hexagonal Cu3Sn [P63/mmc] by DFT-r2SCAN → rms Fermi velocity 10.56 10⁵ m/s, intraband plasma frequency for a-axis polarisation 7.05 eV, plasma frequency along the b axis 7.05 eV, plasma frequency for light polarized along c 7.19 eV
orthorhombic Nb2Ru3Zn [Cmmm] by DFT-r2SCAN → rms Fermi velocity 5.00 10⁵ m/s, intraband plasma frequency for a-axis polarisation 3.04 eV, plasma frequency along the b axis 2.64 eV, plasma frequency for light polarized along c 3.72 eV
Sr2ZnSbO6 [Fm-3m] by DFT-r2SCAN → rms Fermi velocity 2.57 10⁵ m/s, intraband plasma frequency for a-axis polarisation 2.46 eV, plasma frequency along the b axis 2.46 eV, plasma frequency for light polarized along c 2.46 eV
rock salt TmS by DFT-r2SCAN → rms Fermi velocity 9.86 10⁵ m/s, intermediate plasma frequency ωp normalized to the smallest ωp 1.0
tetragonal Hf4NbN4 [I4/m] by DFT-r2SCAN → rms Fermi velocity 4.80 10⁵ m/s, intraband plasma frequency for a-axis polarisation 4.24 eV, plasma frequency along the b axis 4.24 eV, plasma frequency for light polarized along c 2.77 eV